DFT results

compound, space group, functional, result
Ir2VGa, "P4/mmm, tetragonal", DFT-r2SCAN, mean Bader charge (Ir) -1.03 e; mean Bader charge (V) 1.28 e; mean Bader charge (Ga) 0.77 e
La3Mg4Pt4, "Immm, orthorhombic", DFT-r2SCAN, mean Bader charge (La) 1.48 e; mean Bader charge (Mg) 1.47 e; mean Bader charge (Pt) -2.58 e
Y3MgRu2, P4/mmm, DFT-r2SCAN, mean Bader charge (Y) 1.41 e; mean Bader charge (Mg) -0.35 e; mean Bader charge (Ru) -1.94 e
Ni6RhGa, "C2/m, monoclinic", DFT-r2SCAN, mean Bader charge (Ni) -0.02 e; mean Bader charge (Rh) -0.30 e; mean Bader charge (Ga) 0.41 e
CoVTe4, "P2/m, monoclinic", r2SCAN+rVV10, mean Bader charge (Co) 0.17 e; mean Bader charge (V) 1.10 e; mean Bader charge (Te) -0.32 e
Cs2ZrIBr5, "I4mm, tetragonal", r2SCAN+rVV10, mean Bader charge (Cs) 0.86 e; mean Bader charge (Zr) 2.24 e; mean Bader charge (I) -0.61 e; mean Bader charge (Br) -0.67 e
triarsenic acid (H5As3O10), "P-1, triclinic", r2SCAN+rVV10, mean Bader charge (H) 0.66 e; mean Bader charge (As) 2.89 e; mean Bader charge (O) -1.20 e
HfCu4In, "F-43m, cubic", DFT-r2SCAN, mean Bader charge (Hf) 1.51 e; mean Bader charge (Cu) -0.39 e; mean Bader charge (In) 0.07 e
La2Mg4RuCu, "Amm2, orthorhombic", DFT-r2SCAN, mean Bader charge (La) 1.03 e; mean Bader charge (Mg) 0.96 e; mean Bader charge (Ru) -3.37 e; mean Bader charge (Cu) -2.53 e
Nd(NH2SO3)3·2H2O, "P-1, triclinic", r2SCAN+rVV10, mean Bader charge (Nd) 2.42 e; mean Bader charge (N) -1.38 e; mean Bader charge (H) 0.54 e; mean Bader charge (S) 3.91 e; mean Bader charge (O) -1.40 e
stannous thiocyanate (Sn(SCN)2), "P-1, triclinic", r2SCAN+rVV10, mean Bader charge (Sn) 1.36 e; mean Bader charge (C) 0.55 e; mean Bader charge (N) -1.46 e; mean Bader charge (S) 0.23 e
Au5Zn3, "Immm, orthorhombic", DFT-r2SCAN, mean Bader charge (Au) -0.38 e; mean Bader charge (Zn) 0.64 e